{"compound": "BaLuCo4O7", "space_group": "Pna21, no. 33", "method": "r²SCAN+U", "average electron effective mass [m_0]": 21.00}